Q: What does r2SCAN give for Pt3Pd12Mn (space group P4/mmm, #123)?
A: The nearest neighbours (Mn–Pd) is 2.75 Å, the nearest neighbours (Pd–Pd) is 2.75 Å and the nearest neighbours (Pd–Pt) is 2.76 Å.

Q: What does r2SCAN give for β-USrO4?
A: The nearest neighbours (U–O) is 1.90 Å and the nearest neighbours (Sr–O) is 2.50 Å.

Task: estimate the r2SCAN result for Ir4CoFe (space group Cmc21, #36).
Answer: nearest neighbours (Co–Ir) 2.59 Å, nearest neighbours (Fe–Ir) 2.59 Å and nearest neighbours (Ir–Ir) 2.64 Å

Task: estimate the r2SCAN result for AuBa2Ge3 (space group P-6m2, #187).
Answer: nearest neighbours (Au–Ge) 2.58 Å, nearest neighbours (Ge–Ge) 2.58 Å and nearest neighbours (Ba–Au) 3.53 Å

Task: estimate the r2SCAN+U result for TaMnSr2O6 (space group I4/mmm, #139).
Answer: nearest neighbours (Mn–O) 1.91 Å, nearest neighbours (Ta–O) 1.97 Å and nearest neighbours (Sr–O) 2.75 Å

Q: What does r2SCAN+rVV10 give for C4H11NO4 (space group P21, #4)?
A: The nearest neighbours (H–O) is 0.98 Å, the nearest neighbours (H–N) is 1.03 Å, the nearest neighbours (C–H) is 1.08 Å and the nearest neighbours (C–O) is 1.26 Å.

Task: estimate the r2SCAN+rVV10 result for LaIn3Te4 (space group R-3m).
Answer: nearest neighbours (In–Te) 3.09 Å and nearest neighbours (La–Te) 3.22 Å

Q: What does r2SCAN+rVV10 give for C13H20N2O5 (space group C2/c)?
A: The nearest neighbours (H–N) is 1.02 Å, the nearest neighbours (C–H) is 1.08 Å, the nearest neighbours (C–O) is 1.22 Å and the nearest neighbours (C–C) is 1.33 Å.